First-principles data

With DFT-r2SCAN, we obtain for HfZnZr4 in P4/mmm, tetragonal a unit-cell volume (6 atoms) of 129.9 Å³.